{"formula": "LiCdI3", "sg": "C2/m", "xc": "r2SCAN+rVV10", "exfoliation energy [meV/Å²]": 13.1, "exfoliation energy [meV/atom]": 41, "layer ionisation energy [eV]": 6.78}
{"formula": "4Hb-TaS2", "xc": "LDA", "density of states within about 0.4 eV of the Fermi level [states/eV per atom]": 0.526}
{"formula": "C-type Lu2Si2O7", "case": "+3% biaxial strain in the (100) plane, other dimensions held", "xc": "r2SCAN", "energy relative to the unstrained cell [meV/atom]": 22.81, "mean in-plane stress, positive in tension [GPa]": 9.241}
{"formula": "hafnon (HfSiO4)", "case": "silicon monovacancy neighboring an oxygen monovacancy", "xc": "PBE0", "remark": "v_O–v_Si(+2) can rearrange into a lower defect; the host may rearrange around v_O–v_Si(+2); v_O–v_Si can rearrange into a lower defect; v_Si(0) can rearrange into a lower defect; v_Si can rearrange into a lower defect", "binding energy (positive if they attract) (v_O(+2) + v_Si(0) → v_O–v_Si(+2)) [eV]": 3.53}